First-principles data

| Compound | Symmetry | System | Theory | Result |
|---|---|---|---|---|
| C16H15NO4S | #2 | - | hybrid DFT (HSE06) | calculated band-gap energy 3.98 eV |
| TaFe4In | F-43m | - | DFT (r2SCAN) | bulk modulus B0 168 GPa |
| CdIrNiPb | #216 | - | SevenNet-0 (machine-learned potential) | volume 17.4 A^3/atom |
| TiGeTe4 | P21212 | - | HSE12+SOC | calculated band-gap energy 0.00 eV |
| KGaSb4 | #62 | temperature: 600, carriers: electrons, doping: 19 | strained cells' stresses (r2SCAN+rVV10) | longitudinal modulus M passed to AMSET 51 GPa |
| BaPd3Cu2 | #191 | (10-10) surface, top layer Cu, then 2 Pd and, on the other side, top layer BaPd, then Cu | DFT (r2SCAN) | mean specific surface energy 1.32 J m-2; mean direction-averaged surface stress (tensile positive) 1.0 N/m |
| Pd6AgZn | C2/m | - | DFT (r2SCAN) | average net Bader charge per Pd atom -0.12 e; average net Bader charge per Ag atom 0.14 e; average net Bader charge per Zn atom 0.58 e |
| MgZrRhPd | #216 | - | DFT (r2SCAN) | calculated density 8.06 g cm⁻³ |